## LiMn2O8Ti3 (#166), double counting: following, kelvin: 600
PBEsol+DMFT at 600 K, paramagnetic results
DMFT bandgap Eg in the PM phase: 0.0 eV
maximum persistent local magnetic moment along one axis in the paramagnetic state (DMFT): 4.8 Bohr magnetons
largest instantaneous local magnetic moment along one axis from DMFT: 4.81 Bohr magnetons

## Mn2Ti (#166), double counting: fixed, kelvin: 600
PBEsol+DMFT at 600 K with a fixed double counting, paramagnetic results
DMFT bandgap Eg in the PM phase: 0.0 eV
mass renormalisation factor within DMFT: 1.9
DMFT electronic specific heat coefficient per formula unit: 28.2 mJ/(mol K²)
maximum persistent local magnetic moment along one axis in the paramagnetic state (DMFT): 1.0 Bohr magnetons
largest instantaneous local magnetic moment along one axis from DMFT: 2.29 Bohr magnetons

## Mn3NaO4 (#221), double counting: following, kelvin: 600
PBEsol+DMFT at 600 K, paramagnetic results
DMFT bandgap Eg in the PM phase: 0.0 eV
maximum persistent local magnetic moment along one axis in the paramagnetic state (DMFT): 4.6 Bohr magnetons
largest instantaneous local magnetic moment along one axis from DMFT: 4.62 Bohr magnetons

## CoPd2Te2 (R-3m), double counting: fixed, kelvin: 600
PBEsol+DMFT at 600 K with a fixed double counting, paramagnetic results
DMFT bandgap Eg in the PM phase: 0.0 eV
maximum persistent local magnetic moment along one axis in the paramagnetic state (DMFT): 1.9 Bohr magnetons
largest instantaneous local magnetic moment along one axis from DMFT: 1.99 Bohr magnetons

## AsMnPd (#129), double counting: fixed, kelvin: 600
PBEsol+DMFT at 600 K with a fixed double counting, paramagnetic results
DMFT bandgap Eg in the PM phase: 0.0 eV
maximum persistent local magnetic moment along one axis in the paramagnetic state (DMFT): 3.8 Bohr magnetons
largest instantaneous local magnetic moment along one axis from DMFT: 3.90 Bohr magnetons

## manganese hexafluorosilicate (#176), double counting: following, kelvin: 600
PBEsol+DMFT at 600 K, paramagnetic results
DMFT bandgap Eg in the PM phase: 8.1 eV
maximum persistent local magnetic moment along one axis in the paramagnetic state (DMFT): 4.9 Bohr magnetons
largest instantaneous local magnetic moment along one axis from DMFT: 4.94 Bohr magnetons

## MnTiV (#74), double counting: fixed, kelvin: 600
PBEsol+DMFT at 600 K with a fixed double counting, paramagnetic results
DMFT bandgap Eg in the PM phase: 0.0 eV
mass renormalisation factor within DMFT: 1.3
DMFT electronic specific heat coefficient per formula unit: 6.5 mJ/(mol K²)
maximum persistent local magnetic moment along one axis in the paramagnetic state (DMFT): 0.3 Bohr magnetons
largest instantaneous local magnetic moment along one axis from DMFT: 2.11 Bohr magnetons

## C2Nb4NiS4 (#10)
PBEsol+DMFT at 600 K with a fixed double counting, paramagnetic results
DMFT bandgap Eg in the PM phase: 0.0 eV
mass renormalisation factor within DMFT: 2.0
DMFT electronic specific heat coefficient per formula unit: 30.8 mJ/(mol K²)
largest instantaneous local magnetic moment along one axis from DMFT: 1.66 Bohr magnetons
maximum persistent local magnetic moment along one axis in the paramagnetic state (DMFT): 0.6 Bohr magnetons

## Mn3N4Si (#121), double counting: following, kelvin: 600
PBEsol+DMFT at 600 K, paramagnetic results
DMFT bandgap Eg in the PM phase: 0.0 eV
maximum persistent local magnetic moment along one axis in the paramagnetic state (DMFT): 4.2 Bohr magnetons
largest instantaneous local magnetic moment along one axis from DMFT: 4.27 Bohr magnetons

## full-Heusler Co2SnTi, double counting: fixed, kelvin: 600
PBEsol+DMFT at 600 K with a fixed double counting, paramagnetic results
DMFT bandgap Eg in the PM phase: 0.0 eV
mass renormalisation factor within DMFT: 2.1
DMFT electronic specific heat coefficient per formula unit: 26.1 mJ/(mol K²)
maximum persistent local magnetic moment along one axis in the paramagnetic state (DMFT): 0.6 Bohr magnetons
largest instantaneous local magnetic moment along one axis from DMFT: 1.59 Bohr magnetons

## FeNiP (Pnma), double counting: fixed, kelvin: 300
PBEsol+DMFT at 300 K with a fixed double counting, paramagnetic results
DMFT bandgap Eg in the PM phase: 0.0 eV
mass renormalisation factor within DMFT: 3.1
DMFT electronic specific heat coefficient per formula unit: 39.8 mJ/(mol K²)
maximum persistent local magnetic moment along one axis in the paramagnetic state (DMFT): 0.9 Bohr magnetons
largest instantaneous local magnetic moment along one axis from DMFT: 1.99 Bohr magnetons

## As2K2V (#72), double counting: fixed, kelvin: 600
PBEsol+DMFT at 600 K with a fixed double counting, paramagnetic results
DMFT bandgap Eg in the PM phase: 0.0 eV
maximum persistent local magnetic moment along one axis in the paramagnetic state (DMFT): 1.1 Bohr magnetons
largest instantaneous local magnetic moment along one axis from DMFT: 2.06 Bohr magnetons

## BBe2Mn3W3 (#189), double counting: fixed, kelvin: 600
PBEsol+DMFT at 600 K with a fixed double counting, paramagnetic results
DMFT bandgap Eg in the PM phase: 0.0 eV
mass renormalisation factor within DMFT: 1.2
DMFT electronic specific heat coefficient per formula unit: 3.3 mJ/(mol K²)
maximum persistent local magnetic moment along one axis in the paramagnetic state (DMFT): 0.1 Bohr magnetons
largest instantaneous local magnetic moment along one axis from DMFT: 1.85 Bohr magnetons

## CoPd2Se2 (#72)
PBEsol+DMFT at 600 K with a fixed double counting, paramagnetic results
DMFT bandgap Eg in the PM phase: 0.0 eV
mass renormalisation factor within DMFT: 1.3
DMFT electronic specific heat coefficient per formula unit: 10.9 mJ/(mol K²)
largest instantaneous local magnetic moment along one axis from DMFT: 1.49 Bohr magnetons
maximum persistent local magnetic moment along one axis in the paramagnetic state (DMFT): 0.3 Bohr magnetons

## CaFe4P12 (#204), double counting: fixed, kelvin: 600
PBEsol+DMFT at 600 K with a fixed double counting, paramagnetic results
DMFT bandgap Eg in the PM phase: 0.0 eV
mass renormalisation factor within DMFT: 1.3
DMFT electronic specific heat coefficient per formula unit: 31.9 mJ/(mol K²)
long-lived local magnetic moment (DMFT): 0.3 Bohr magnetons
instantaneous local moment from dynamical mean-field theory: 1.57 Bohr magnetons

## La2ScMoO6 (P21/c), double counting: following, kelvin: 600
PBEsol+DMFT at 600 K, paramagnetic results
DMFT bandgap Eg in the PM phase: 1.3 eV
maximum persistent local magnetic moment along one axis in the paramagnetic state (DMFT): 2.6 Bohr magnetons
largest instantaneous local magnetic moment along one axis from DMFT: 2.83 Bohr magnetons

## Al2Mn2Si2Zn (#139), double counting: fixed, kelvin: 600
PBEsol+DMFT at 600 K with a fixed double counting, paramagnetic results
DMFT bandgap Eg in the PM phase: 0.0 eV
mass renormalisation factor within DMFT: 1.2
DMFT electronic specific heat coefficient per formula unit: 2.1 mJ/(mol K²)
maximum persistent local magnetic moment along one axis in the paramagnetic state (DMFT): 0.0 Bohr magnetons
largest instantaneous local magnetic moment along one axis from DMFT: 1.75 Bohr magnetons

## Ba2FeO6Ru (#225), u: 4.8, double counting: following, kelvin: 600
PBEsol+DMFT at 600 K with U = 4.8 eV, paramagnetic results
DMFT bandgap Eg in the PM phase: 0.8 eV
maximum persistent local magnetic moment along one axis in the paramagnetic state (DMFT): 4.5 Bohr magnetons
largest instantaneous local magnetic moment along one axis from DMFT: 4.59 Bohr magnetons

## Fe2Lu3Si3 (#63), double counting: fixed, kelvin: 600
PBEsol+DMFT at 600 K with a fixed double counting, paramagnetic results
DMFT bandgap Eg in the PM phase: 0.0 eV
mass renormalisation factor within DMFT: 1.4
DMFT electronic specific heat coefficient per formula unit: 12.4 mJ/(mol K²)
maximum persistent local magnetic moment along one axis in the paramagnetic state (DMFT): 0.5 Bohr magnetons
largest instantaneous local magnetic moment along one axis from DMFT: 1.86 Bohr magnetons

## Co2KO4 (#12), double counting: following, kelvin: 600
PBEsol+DMFT at 600 K, paramagnetic results
DMFT bandgap Eg in the PM phase: 0.0 eV
mass renormalisation factor within DMFT: 1.7
DMFT electronic specific heat coefficient per formula unit: 23.5 mJ/(mol K²)
maximum persistent local magnetic moment along one axis in the paramagnetic state (DMFT): 0.5 Bohr magnetons
largest instantaneous local magnetic moment along one axis from DMFT: 1.33 Bohr magnetons

## gamma′-Co3Ta, double counting: fixed, kelvin: 600
PBEsol+DMFT at 600 K with a fixed double counting, paramagnetic results
DMFT bandgap Eg in the PM phase: 0.0 eV
mass renormalisation factor within DMFT: 1.5
DMFT electronic specific heat coefficient per formula unit: 11.7 mJ/(mol K²)
maximum persistent local magnetic moment along one axis in the paramagnetic state (DMFT): 0.2 Bohr magnetons
largest instantaneous local magnetic moment along one axis from DMFT: 1.44 Bohr magnetons

## CdCo4SnTi2 (#166), double counting: fixed, kelvin: 600
PBEsol+DMFT at 600 K with a fixed double counting, paramagnetic results
DMFT bandgap Eg in the PM phase: 0.0 eV
mass renormalisation factor within DMFT: 1.9
DMFT electronic specific heat coefficient per formula unit: 58.3 mJ/(mol K²)
maximum persistent local magnetic moment along one axis in the paramagnetic state (DMFT): 0.5 Bohr magnetons
largest instantaneous local magnetic moment along one axis from DMFT: 1.62 Bohr magnetons